crystal	space group	method	remark	result
rhombohedral Sn4As3	#166	PET-MAD-S 1.6 (machine-learned potential)	-	cell volume V (hexagonal axes, 21 atoms) 537.1 Å³
tetragonal Zr3V2Zn	#123	HISS	not the ground state; doubtful: the run may have ended in a false, metastable or unconverged electronic or spin state	conventional cell volume 112.3 Å³; number of atoms in the cell 6
monoclinic K2In2Te3	#12	r2SCAN+rVV10	-	unit cell volume (28 atoms) 1043 Å³; volume per atom 37.25 Å³
ScPd6Sn2	P-62m	PBEsol	-	unit cell volume (Z = 1) 147.4 Å³; volume per atom 16.38 Å³